Calculated properties

We ran r2SCAN on ordered LaMg0.5Zn0.5 (P4/mmm) and found that its energy above hull is 37 meV/atom, its cohesive energy is 2.95 eV/atom, its states at Fermi level is 1.03 per eV per atom, its unenhanced Sommerfeld coefficient is 4.84 mJ/(mol K²) and its density is 5.31 g/cm³. We ran r2SCAN on NaPt3O4 (Pm-3n) and found that its energy above hull is 0.0 meV/atom, its cohesive energy is 4.60 eV/atom, its states at Fermi level is 0.13 per eV per atom, its unenhanced Sommerfeld coefficient is 2.48 mJ/(mol K²), its density is 12.05 g/cm³ and its formation energy with spin-orbit coupling is -0.915 eV/atom. When (C4H8N10)Cl2·2H2O (P-1) is calculated with r²SCAN+rVV10, the vibrational entropy (50 K) is 42 J/(mol K), the vibrational entropy (100 K) is 117 J/(mol K), the vibrational entropy (200 K) is 249 J/(mol K), the vibrational entropy (298 K) is 363 J/(mol K), the vibrational entropy (600 K) is 648 J/(mol K) and the vibrational entropy (1000 K) is 924 J/(mol K). We ran r2SCAN on La3Co4Sn4 (C2/m) and found that its energy above hull is 186 meV/atom, its cohesive energy is 4.34 eV/atom, its states at Fermi level is 0.51 per eV per atom, its unenhanced Sommerfeld coefficient is 13.2 mJ/(mol K²), its density is 7.15 g/cm³ and its formation energy with spin-orbit coupling is -0.364 eV/atom. We ran r2SCAN on BaGa5 (P6/mmm) and found that its energy above hull is 138 meV/atom, its cohesive energy is 2.99 eV/atom, its states at Fermi level is 0.51 per eV per atom, its unenhanced Sommerfeld coefficient is 7.26 mJ/(mol K²) and its density is 5.97 g/cm³. When Cu2Ti3 (P4/nmm) is calculated with r²SCAN, harmonic, at constant volume, the harmonic heat capacity at 298 K by r2SCAN is 115.5 J/(mol K). We ran r²SCAN+rVV10 on Ag4Cl7Cu (Cm) and found that its energy above hull is 29 meV/atom, its cohesive energy is 2.84 eV/atom, its states at Fermi level is 0.58 per eV per atom, its unenhanced Sommerfeld coefficient is 16.3 mJ/(mol K²) and its density is 4.99 g/cm³. We ran PET-OMAD-S (machine-learned potential) on ordered Ga0.5Al0.5Sb (P2_1/m) and found that its lowest optical phonon at the zone centre (negative if imaginary) is 28.54 cm⁻¹, its mean linear thermal expansion coefficient at 300 K is 4.566 10⁻⁶/K, its mean Grüneisen parameter at 300 K is 0.483, its heat capacity at constant pressure at 300 K is 46.86 J/(mol K) and its entropy at 298.15 K is 73.58 J/(mol K).